DFT results

With r²SCAN, we obtain for MgTa₂S₄ (space group Imm2) (at a temperature of 300 K) an ω at 50% κph accumulation of 76 1/cm and an ω at 90% κph accumulation of 124 1/cm.
With r²SCAN, we obtain for Cu₂MnSiS₄ (space group I4̄2m) (at a temperature of 300 K) an ω at 50% κph accumulation of 37 1/cm and an ω at 90% κph accumulation of 72 1/cm.
With r2SCAN+U+rVV10, we obtain for CsTi₂Cl₇ (space group P2/c) (at a temperature of 600 K) an ω at 50% κph accumulation of 31 1/cm and an ω at 90% κph accumulation of 220 1/cm.
With r²SCAN, we obtain for Ca3IrN3 (space group Cmcm) (at 300 K) an ω at 50% κph accumulation of 59 1/cm and an ω at 90% κph accumulation of 177 1/cm.
With r2SCAN+rVV10, we obtain for Ca₃AsCl₃ (space group Pm3̄m) (at a temperature of 600 K) an ω at 50% κph accumulation of 50 1/cm and an ω at 90% κph accumulation of 155 1/cm.
With r2SCAN+rVV10, we obtain for Ba3YScS6 (space group R-3c) (at 600 K) an ω at 50% κph accumulation of 41 1/cm and an ω at 90% κph accumulation of 183 1/cm.
Calculations on Rb2K2BeAs2 (space group R-3m) (at 300 K) with r2SCAN+rVV10 yield an ω at 50% κph accumulation of 34 1/cm and an ω at 90% κph accumulation of 78 1/cm.
With r²SCAN, we obtain for iron diboride (space group Pnma) (at a temperature of 300 K) an ω at 50% κph accumulation of 169 1/cm and an ω at 90% κph accumulation of 305 1/cm.
With r²SCAN, we obtain for La3CrWO6S3 (space group P63/m) (at 600 K) an ω at 50% κph accumulation of 57 1/cm and an ω at 90% κph accumulation of 298 1/cm.
Calculations on K₂ThTeO₆ (space group Fm3̄m) (at a temperature of 600 K) with r²SCAN yield an ω at 50% κph accumulation of 76 1/cm and an ω at 90% κph accumulation of 170 1/cm.
With r²SCAN, we obtain for MgBe₂S₃ (space group Cc) (at a temperature of 300 K) an ω at 50% κph accumulation of 78 1/cm and an ω at 90% κph accumulation of 227 1/cm.
Calculations on Sm2Be2GeO7 (space group P-421m) (at 600 K) with r²SCAN yield an ω at 50% κph accumulation of 53 1/cm and an ω at 90% κph accumulation of 178 1/cm.
Calculations on AgCuGaF₆ (space group C2/c) (at a temperature of 300 K) with r²SCAN yield an ω at 50% κph accumulation of 44 1/cm and an ω at 90% κph accumulation of 203 1/cm.
Calculations on NiGaV₃Se₈ (space group R3m) (at a temperature of 600 K) with r²SCAN yield an ω at 50% κph accumulation of 34 1/cm and an ω at 90% κph accumulation of 71 1/cm.
With r²SCAN, we obtain for alpha-barium metaborate (at a temperature of 300 K) an ω at 50% κph accumulation of 42 1/cm and an ω at 90% κph accumulation of 94 1/cm.
With r2SCAN+rVV10, we obtain for MgAl₂Se₄ (space group R3̄m) (at a temperature of 600 K) an ω at 50% κph accumulation of 64 1/cm and an ω at 90% κph accumulation of 118 1/cm.
Calculations on AgInGeSe₄ (space group I4̄) (at a temperature of 600 K) with r2SCAN+rVV10 yield an ω at 50% κph accumulation of 24 1/cm and an ω at 90% κph accumulation of 50 1/cm.
Calculations on SrGa2Si2O8 (space group P21/c) (at 600 K) with r²SCAN yield an ω at 50% κph accumulation of 45 1/cm and an ω at 90% κph accumulation of 141 1/cm.
Calculations on RbSn₄S₈ (space group C2/m) (at a temperature of 600 K) with r2SCAN+rVV10 yield an ω at 50% κph accumulation of 58 1/cm and an ω at 90% κph accumulation of 141 1/cm.
With r²SCAN, we obtain for L21 Co₂FeGe (at a temperature of 300 K) an ω at 50% κph accumulation of 166 1/cm and an ω at 90% κph accumulation of 237 1/cm.
With r2SCAN+rVV10, we obtain for ordered CdSnSb₁.₅P₀.₅ (space group C2) (at a temperature of 600 K) an ω at 50% κph accumulation of 22 1/cm and an ω at 90% κph accumulation of 71 1/cm.
With r²SCAN, we obtain for Lu₃(SeO₃)₄F (space group P6₃) (at a temperature of 600 K) an ω at 50% κph accumulation of 38 1/cm and an ω at 90% κph accumulation of 138 1/cm.
With r²SCAN, we obtain for Na₂MgSiO₄ (space group Pna2₁) (at a temperature of 300 K) an ω at 50% κph accumulation of 61 1/cm and an ω at 90% κph accumulation of 292 1/cm.
With r2SCAN+U, we obtain for elpasolite Cs₂KCrF₆ (at a temperature of 300 K) an ω at 50% κph accumulation of 40 1/cm and an ω at 90% κph accumulation of 120 1/cm.